| Crystal | Symmetry | Method | Result |
|---|---|---|---|
| Ag4Mg2InGa | P4/mmm | r²SCAN+SOC | unit-cell volume 142.6 Å³; number of formula units Z 1; volume per atom 17.83 Å³ |
| MnCoPt2 | P4/mmm | DFT-r2SCAN | volume of the unit cell 56.32 Å³; number of atoms in the cell 4 |
| AuAg2NiIn intermetallic | R3m, rhombohedral | DFT-r2SCAN | unit cell volume (hexagonal axes) 255.5 Å³; number of formula units Z 3 |
| AgB2F8Ni | P-3m1, trigonal | DFT-r2SCAN | conventional cell volume (Z = 1) 159.9 Å³ |